According to r2SCAN + spin-orbit coupling, electrons in C2H3CuN4 (space group P21/c) has an absolute Seebeck coefficient S(T = 600 K) at doping level N = 1e+18 cm⁻³ of -686 μV/K, an absolute Seebeck coefficient S(T = 600 K) at doping level N = 1e+19 cm⁻³ of -487 μV/K, an absolute Seebeck coefficient S(T = 600 K) at doping level N = 1e+20 cm⁻³ of -290 μV/K and an absolute Seebeck coefficient S(T = 600 K) at doping level N = 1e+21 cm⁻³ of -103 μV/K.

According to r2SCAN meta-GGA, Li2Si2O5 (space group Pbcn) (at 300 K) has a cutoff frequency for 50% of the phonon heat transport of 72 cm⁻¹ and a cutoff frequency for 90% of the phonon heat transport of 243 cm⁻¹.